DFT results

When monoclinic copper germanium sulfide is calculated with r²SCAN + SOC (remark: The undoped crystal's own electrons and holes change the coefficient by 10 μV/K or more up to 10¹⁹ per cm³ at 600 K and up to 10¹⁹ at 900 K, and the second set's often at heavier doping and lower temperature too. Those values, of which some even have their sign reversed, hang on the gap, and on giving electrons and holes the same relaxation time. r2SCAN usually makes a gap too narrow. HSE06 gives these bands a gap of 1.20 eV), the undoped Seebeck coefficient (third, 300 K) is -632 μV/K, the undoped Seebeck coefficient (third, 600 K) is -261 μV/K and the undoped Seebeck coefficient (third, 900 K) is -140 μV/K. When BaAg2Se2 (No. 164) is calculated with HSE06 + SOC, the undoped Seebeck coefficient (900 K) is -540 μV/K. When AgNbS3 (No. 63) is calculated with HSE06 + SOC, the undoped Seebeck coefficient (c, 300 K) is 191 μV/K, the undoped Seebeck coefficient (c, 600 K) is 124 μV/K and the undoped Seebeck coefficient (c, 900 K) is 106 μV/K. When Ir2ZnB2 (I4/mmm) is calculated with r²SCAN + SOC (remark: The undoped crystal's own electrons and holes change the coefficient by 10 μV/K or more up to 10²¹ per cm³ at 300 K, up to 10²¹ at 600 K and up to 10²¹ at 900 K, and the second set's often at heavier doping and lower temperature too. Those values hang on the overlap, and on giving electrons and holes the same relaxation time. r2SCAN can close a real gap. HSE06 gives these bands no gap), the undoped Seebeck coefficient (300 K) is 9 μV/K, the undoped Seebeck coefficient (600 K) is 8 μV/K and the undoped Seebeck coefficient (900 K) is 7 μV/K. When MgAuO2 (No. 65) is calculated with HSE06 + SOC, the undoped Seebeck coefficient (300 K) is 322 μV/K, the undoped Seebeck coefficient (600 K) is 191 μV/K and the undoped Seebeck coefficient (900 K) is 152 μV/K. When bismuth telluride (Bi2Te3) (No. 42) is calculated with HSE06 + SOC, the undoped Seebeck coefficient (c, 300 K) is -255 μV/K, the undoped Seebeck coefficient (c, 600 K) is -139 μV/K and the undoped Seebeck coefficient (c, 900 K) is -95 μV/K. We ran HSE06 + SOC on Sr2Sb2O2S3 (C2/m) and found that its undoped Seebeck coefficient (best conducting, 900 K) is -499 μV/K, its undoped Seebeck coefficient (second, 900 K) is 606 μV/K and its undoped Seebeck coefficient (third, 900 K) is 561 μV/K. We ran r²SCAN + SOC on Pd2Sc2O7 (Fd-3m) and found that its undoped Seebeck coefficient (900 K) is -645 μV/K. We ran HSE06 + SOC on cadmium polonide (CdPo) (No. 216) and found that its undoped Seebeck coefficient (300 K) is -61 μV/K, its undoped Seebeck coefficient (600 K) is -54 μV/K and its undoped Seebeck coefficient (900 K) is -49 μV/K. We ran r²SCAN + SOC on AgPt2Se3 (P-3m1) (remark: The undoped crystal's own electrons and holes change the coefficient by 10 μV/K or more up to 10¹⁹ per cm³ at 300 K, up to 10²⁰ at 600 K and up to 10²¹ at 900 K, and the second set's often at heavier doping and lower temperature too. Those values, of which some even have their sign reversed, hang on the gap, and on giving electrons and holes the same relaxation time. r2SCAN usually makes a gap too narrow. HSE06 gives these bands a gap of 0.55 eV) and found that its undoped Seebeck coefficient (a, 300 K) is -377 μV/K, its undoped Seebeck coefficient (a, 600 K) is -247 μV/K, its undoped Seebeck coefficient (a, 900 K) is -209 μV/K, its undoped Seebeck coefficient (c, 300 K) is -216 μV/K, its undoped Seebeck coefficient (c, 600 K) is -126 μV/K and its undoped Seebeck coefficient (c, 900 K) is -101 μV/K. When NaCdSb (No. 62) is calculated with HSE06 + SOC, the undoped Seebeck coefficient (c, 300 K) is -642 μV/K, the undoped Seebeck coefficient (c, 600 K) is -370 μV/K and the undoped Seebeck coefficient (c, 900 K) is -279 μV/K. We ran r²SCAN + SOC on IrGa2 (No. 63) (remark: The undoped crystal's own electrons and holes change the coefficient by 10 μV/K or more up to 10²¹ per cm³ at 300 K, up to 10²¹ at 600 K and up to 10²¹ at 900 K, and the second set's often at heavier doping and lower temperature too. Those values hang on the overlap, and on giving electrons and holes the same relaxation time. HSE06 gives these bands no gap) and found that its undoped Seebeck coefficient (300 K) is 1 μV/K, its undoped Seebeck coefficient (600 K) is 2 μV/K and its undoped Seebeck coefficient (900 K) is 4 μV/K. We ran r²SCAN + SOC on sodium pentasulfide (Na2S5) (No. 62) and found that its undoped Seebeck coefficient (a, 900 K) is -112 μV/K and its undoped Seebeck coefficient (c, 900 K) is -398 μV/K. We ran r²SCAN + SOC on double half-Heusler Ti2Ni2InSb (remark: The undoped crystal's own electrons and holes change the coefficient by 10 μV/K or more up to 10¹⁹ per cm³ at 600 K and up to 10²⁰ at 900 K, and the second set's often at heavier doping and lower temperature too. Those values, of which some even have their sign reversed, hang on the gap, and on giving electrons and holes the same relaxation time. HSE06 gives these bands a gap of 0.60 eV) and found that its undoped Seebeck coefficient (a, 300 K) is -197 μV/K, its undoped Seebeck coefficient (a, 600 K) is -119 μV/K, its undoped Seebeck coefficient (a, 900 K) is -115 μV/K, its undoped Seebeck coefficient (c, 300 K) is -273 μV/K, its undoped Seebeck coefficient (c, 600 K) is -188 μV/K and its undoped Seebeck coefficient (c, 900 K) is -162 μV/K. When AgRhSe2 (No. 166) is calculated with HSE06 + SOC, the undoped Seebeck coefficient (a, 600 K) is -505 μV/K, the undoped Seebeck coefficient (a, 900 K) is -372 μV/K, the undoped Seebeck coefficient (c, 600 K) is -487 μV/K and the undoped Seebeck coefficient (c, 900 K) is -392 μV/K. We ran HSE06 + SOC on LiLaGe2 (No. 62) and found that its undoped Seebeck coefficient (a, 300 K) is -10 μV/K, its undoped Seebeck coefficient (a, 600 K) is -11 μV/K, its undoped Seebeck coefficient (a, 900 K) is -19 μV/K, its undoped Seebeck coefficient (b, 300 K) is 11 μV/K, its undoped Seebeck coefficient (b, 600 K) is 11 μV/K and its undoped Seebeck coefficient (b, 900 K) is 5 μV/K.